Computed values

With DFT-PBEsol, we obtain for CaGaF5 (space group #71) (remark: doubtful) a harmonic average of the effective mass of holes over crystal directions of 6.943 m_0.
With r2SCAN+rVV10, we obtain for La4Bi2S9 (space group #62) an effective hole mass along the crystallographic c axis of 0.67 m_0, a mh* along a of 0.97 m_0 and a hole effective mass along [010] of 4.4 m_0.
With HSE06+D3(BJ), we obtain for CS2 (space group #60) (at p = 6 GPa) a theoretical band gap of 2.50 eV.
With phonons alone in r2SCAN, at 300 K, we obtain for NaNi4P2 (space group #136) a conduction-electron mean free path at 300 K calculated with r2SCAN plus any correction for spin-orbit interaction of 5.5 nm and a resistivity due to electron-phonon scattering at 300 K of 24.36 μΩ-cm.
With r2SCAN with HSE06 band edges, we obtain for H in an interstitial position in Ca5Si2O8(CO3) (space group #14) (growth conditions most conducive to defect formation) (remark: further charges may be stable) a formation energy at the VBM for charge state +1 of -1.96 eV and a formation energy at the VBM for charge state -1 of 6.15 eV.
With r2SCAN shifted to the HSE06 gap, we obtain for Ca2InSbO6 (space group P21/c) a direct optical absorption onset E_onset at 1 μm⁻¹ of 4.40 eV, a theoretical absorption onset energy minus bandgap of 0.30 eV, a direct optical absorption onset E_onset at 10 μm⁻¹ of 4.87 eV, an α at 589 nm (direct transitions only) of 0.00 per μm and an ideal solar cell efficiency for a 0.5 μm thick absorber with direct absorption only of 0.0 %.
Calculations on a neutral S vacancy in CaSbS2F (space group P4/nmm) (site 2c at 0.25 0.25 0.38, S-rich) with r2SCAN+rVV10 (remark: Another defect let the crystal relax to a form that is 11 meV per atom lower, so the crystal is unstable at 0 K, and these numbers are for the undistorted form) yield a defect formation enthalpy ΔHf of 1.52 eV.
With r2SCAN+SOC, we obtain for Cd2OSe (space group I-42d) (remark: The undoped crystal's own electrons and holes change the coefficient by 10 μV/K or more up to 10¹⁸ per cm³ at 300 K, up to 10¹⁹ at 600 K and up to 10²⁰ at 900 K, and the second set's often at heavier doping and lower temperature too. Those values, of which some even have their sign reversed, hang on the gap, and on giving electrons and holes the same relaxation time. r2SCAN usually makes a gap too narrow. HSE06 gives these bands a gap of 0.81 eV) an intrinsic S at T = 300 K (DOS scattering model) of -392 μV K⁻¹, an intrinsic S at T = 600 K (DOS scattering model) of -168 μV K⁻¹ and an intrinsic S at T = 900 K (DOS scattering model) of -106 μV K⁻¹.
Calculations on K4Pr2Se2S5 (space group #3) with DFT (r2SCAN) (remark: 4f levels left out) yield a theoretical minimum direct band gap of 1.37 eV and a theoretical Eg^SOC of 1.06 eV.
Calculations on C8H16Au2N8Ni (space group C2/m) with r2SCAN+rVV10 shifted to the HSE06 gap yield a principal refractive index at 589 nm (46° from a) of 1.81, a refractive index nb at 589 nm of 1.84 and a n(589 nm) at 15° from c of 2.00.
Calculations on MoCo3 (space group #221) with DFT (r2SCAN) yield a lowest zone-center optical phonon frequency (negative if imaginary) of 173.3 cm-1.
With r2SCAN+rVV10, we obtain for C9H19ClN2O2S2Si (space group #7) a ⟨q_Bader⟩(Cl) of -0.79 e.
With r2SCAN+rVV10, we obtain for AgMgBeAlTe4 (space group #82) a formation enthalpy of -0.55 eV per atom.
Calculations on Sn4H8N2S2 (space group #15) ((001) plane strained biaxially by -2%) with DSH yield a theoretical smallest direct gap of 3.556 eV.
With r2SCAN+SOC, we obtain for holes in CaBi2B4O10 (space group P-1) a Seebeck coefficient at 300 K and a carrier concentration of 1e+18 cm⁻³ of 705 μV K⁻¹, a Seebeck coefficient at 300 K and a carrier concentration of 1e+19 cm⁻³ of 507 μV K⁻¹, a Seebeck coefficient at 300 K and a carrier concentration of 1e+20 cm⁻³ of 309 μV K⁻¹ and a Seebeck coefficient at 300 K and a carrier concentration of 1e+21 cm⁻³ of 109 μV K⁻¹.
Calculations on LaCoGe (space group #129) (FM) with DFT (r2SCAN) (remark: doubtful: it relaxed to a cell whose proportions differ from the given one's by over 8%) yield a magnetic moment per atom of 0.47 μ_B/atom.
With DFT (r2SCAN), we obtain for the (100) Li2Ti3Pd2AuIn3 surface (space group #119) an E_surf of 1.59 J/m^2.
Calculations on NbPN3 (space group #38) with DFT (r2SCAN) yield a ρλ product along the least favorable axis of 412 ×10⁻¹⁶ Ω m².
Calculations on Ge3Se (space group #63) with DFT (r2SCAN) yield a density of electronic states g(E) within roughly 0.2 eV on either side of the Fermi level of 0.421 states/eV per atom, a VRH shear modulus G of 16.81 GPa, an E_VRH of 45.24 GPa, a Poisson's ratio (Hill) of 0.345, a longitudinal wave velocity of the polycrystalline aggregate of 3.450 km s⁻¹ and a polycrystalline shear wave velocity of 1.677 km s⁻¹.
Calculations on Pd3Au (space group Imm2) with DFT (r2SCAN) yield a CIE L* of 83, an a* value of 0.00, a b* value of 3 and a CIELAB chroma of 3.
With DD-r2SCANH, we obtain for N substituting for O in Cs2UO2Cl4 (space group #12) (12.5% N-doped) (remark: doubtful) a theoretical maximum gap around the Fermi energy of 4.247 eV.
Calculations on RaCuFeCmO5 (space group #99) with hybrid DFT (HSE06) yield a theoretical band gap of 2.23 eV.
With r2SCAN shifted to the HSE06 gap, we obtain for KAg(NO3)2 (space group P21/c) a n(589 nm) at 30° from c of 1.55, a refractive index nb at 589 nm of 1.78 and a principal refractive index at 589 nm (37° from a) of 1.79.
Calculations on AgIn3P2Se2 (space group #115) with r2SCAN+rVV10 yield a density of 5.26 g/cc, an energy above the convex hull of competing phases of 12 meV/atom and a cohesive energy (E_coh) of 3.37 eV per atom.
Calculations on a missing P atom in RhSbP (space group #14) with hybrid DFT (HSE06) yield an ε(0/1-) − Ev of 0.00 eV and an Ec − ε(0/1-) of 0.73 eV.
Calculations on BaRu2C2 (space group #70) with DFT (r2SCAN) yield a Vzz at the Ba nucleus of -4.84 ×10²¹ V/m², a (Vxx − Vyy)/Vzz at the Ba site of 0.21, a magnitude of the Ba quadrupole coupling constant of 27.6 MHz, a highest ν_NQR(Ba) of 13.9 MHz, a Vzz at the Ru nucleus of 6.41 ×10²¹ V/m² and a (Vxx − Vyy)/Vzz at the Ru site of 0.67.
With DFT (r2SCAN), we obtain for the (221) surface of A15 Nb3Si (space group Pm-3n) an E_surf of 2.18 J/m^2.
Calculations on MgAl2GeN4 (space group I-42m) with DFT (r2SCAN) yield a bandgap temperature coefficient dE_g/dT at 300 K of -0.60 meV/K, a zero-point renormalization of the band gap of -430 meV, a band gap renormalization at 300 K of -517 meV, a thermal shift of the energy gap on going from 0 to 300 K of -87 meV and an average electronic dielectric constant of 4.50.
With r2SCAN+rVV10, we obtain for MgSbSe2Br (space group C2/m) an electron density-of-states effective mass of 0.62 m_0, a Nc at 300 K of 1.2e+19 cm⁻³, a ΔE to next CB of 0.50 eV, a valence-band hole effective mass of 1.7 m_0, a valence-band density-of-states effective mass of 2.3 m_0 and an effective valence band density of states (300 K) of 8.5e+19 cm⁻³.
Calculations on Cu2MgSiSe2S2 (space group #5) with r2SCAN's bands fitted to HSE06's (with spin-orbit coupling) yield an electronic band gap used (HSE06 hybrid functional, spin-orbit effects included) of 2.45 eV.
Calculations on C10H10Cl2 (space group #4) with r2SCAN+rVV10 shifted to the HSE06 gap yield a direct optical absorption onset E_onset at 1 μm⁻¹ of 4.83 eV, a theoretical absorption onset energy minus bandgap of 0.17 eV, a direct optical absorption onset E_onset at 10 μm⁻¹ of 4.87 eV, an α at 589 nm (direct transitions only) of 0.00 per μm and an ideal solar cell efficiency for a 0.5 μm thick absorber with direct absorption only of 0.0 %.
With perturbation theory (r2SCAN), we obtain for Ag2GaBTe4 (space group #82) an AMSET input high-frequency relative permittivity of 10.2.